Calculated properties

## Pt₅Co₂SiGe₃ (space group P3m1)
PBEsol results
unit cell volume (11 atoms): 162.9 Å³

## InAl₅SbAs₅ (space group P3m1)
HSE06 results
cell volume V (Z = 1): 297.2 Å³